DFT results

[SOGGA] Cu3 Ni3 Ti2 (R32), (10-10) face, 3.9 Å thick film: N(E) within ~0.2 eV of EF = 0.825 states/eV per atom